Calculated properties

Task: estimate the DFT (r2SCAN) result for triclinic Li6Pt2O7 [P-1].
Answer: electron DOS effective mass 11 mₑ, 300 K effective density of conduction-band states NC 9.2e+20 cm^-3, energy offset of the second conduction band from the first 0.70 eV, hole eff. mass 5.4 mₑ, density of states effective mass of holes 7.2 mₑ and valence-band effective DOS at 300 K 4.9e+20 cm^-3

Q: What does DFT (r2SCAN) give for monoclinic YAgW2O8 [C2/m]?
A: The electron DOS effective mass is 5.6 mₑ, the 300 K effective density of conduction-band states NC is 3.3e+20 cm^-3, the energy offset of the second conduction band from the first is 0.11 eV, the hole eff. mass is 3.2 mₑ, the density of states effective mass of holes is 6.0 mₑ and the valence-band effective DOS at 300 K is 3.6e+20 cm^-3.

Q: What does DFT (r2SCAN) give for Ba(NH3)(BH4)2 [Pnma]?
A: The electron DOS effective mass is 3.9 mₑ, the 300 K effective density of conduction-band states NC is 1.9e+20 cm^-3, the energy offset of the second conduction band from the first is 0.00 eV, the hole eff. mass is 7.7 mₑ, the density of states effective mass of holes is 13 mₑ and the valence-band effective DOS at 300 K is 1.2e+21 cm^-3.

Q: What does r2SCAN+rVV10 give for triclinic C6H12O6 [P-1]?
A: The electron DOS effective mass is 2.3 mₑ, the 300 K effective density of conduction-band states NC is 9e+19 cm^-3, the energy offset of the second conduction band from the first is 0.25 eV, the hole eff. mass is 11 mₑ, the density of states effective mass of holes is 9.9 mₑ and the valence-band effective DOS at 300 K is 7.9e+20 cm^-3.

Task: estimate the r2SCAN+U result for monoclinic NiScF5 [C2/c].
Answer: electron DOS effective mass 14 mₑ, 300 K effective density of conduction-band states NC 1.3e+21 cm^-3, energy offset of the next same-spin conduction band 0.21 eV, hole eff. mass 22 mₑ, density of states effective mass of holes 22 mₑ and valence-band effective DOS at 300 K 2.6e+21 cm^-3

Task: estimate the r2SCAN+rVV10 result for C7H5Cl3O [P21/c].
Answer: electron DOS effective mass 6.4 mₑ, 300 K effective density of conduction-band states NC 4e+20 cm^-3, energy offset of the second conduction band from the first 0.00 eV, hole eff. mass 17 mₑ, density of states effective mass of holes 19 mₑ and valence-band effective DOS at 300 K 2e+21 cm^-3

Q: What does DFT (r2SCAN) give for trigonal Ba2IF3 [P-3m1]?
A: The electron DOS effective mass is 0.79 mₑ, the 300 K effective density of conduction-band states NC is 1.8e+19 cm^-3, the energy offset of the second conduction band from the first is 0.41 eV, the hole eff. mass is 2.0 mₑ, the density of states effective mass of holes is 5.4 mₑ and the valence-band effective DOS at 300 K is 3.1e+20 cm^-3.

Task: estimate the r2SCAN+rVV10 result for rhombohedral Cs2KAu3As2 [R-3m].
Answer: electron DOS effective mass 0.76 mₑ, 300 K effective density of conduction-band states NC 1.7e+19 cm^-3, energy offset of the second conduction band from the first 0.33 eV, hole eff. mass 0.97 mₑ, density of states effective mass of holes 3.5 mₑ and valence-band effective DOS at 300 K 1.7e+20 cm^-3

Q: What does DFT (r2SCAN) give for monoclinic Rb2NaAlO3 [C2/m]?
A: The electron DOS effective mass is 0.41 mₑ, the 300 K effective density of conduction-band states NC is 6.6e+18 cm^-3, the energy offset of the second conduction band from the first is 2.22 eV, the hole eff. mass is 9.7 mₑ, the density of states effective mass of holes is 15 mₑ and the valence-band effective DOS at 300 K is 1.4e+21 cm^-3.

Task: estimate the r2SCAN+rVV10 result for triclinic Nb6SI9 [P-1].
Answer: electron DOS effective mass 8.0 mₑ, 300 K effective density of conduction-band states NC 5.7e+20 cm^-3, energy offset of the next same-spin conduction band 0.15 eV, energy distance to the bottom of the conduction band of opposite spin 0.01 eV, hole eff. mass 5.1 mₑ and density of states effective mass of holes 2.5 mₑ

Task: estimate the r2SCAN+rVV10 result for tetragonal silicon ditelluride [I-42d].
Answer: electron DOS effective mass 0.74 mₑ, 300 K effective density of conduction-band states NC 1.6e+19 cm^-3, energy offset of the second conduction band from the first 0.00 eV, hole eff. mass 0.53 mₑ, density of states effective mass of holes 0.51 mₑ and valence-band effective DOS at 300 K 9.2e+18 cm^-3

Task: estimate the r2SCAN+rVV10 result for monoclinic copper(II) tetrachlorogallate [P21/c].
Answer: electron DOS effective mass 18 mₑ, 300 K effective density of conduction-band states NC 1.9e+21 cm^-3, energy offset of the next same-spin conduction band 0.00 eV, energy distance to the bottom of the conduction band of opposite spin 3.26 eV, hole eff. mass 12 mₑ and effective mass of holes within the layers 8.8 mₑ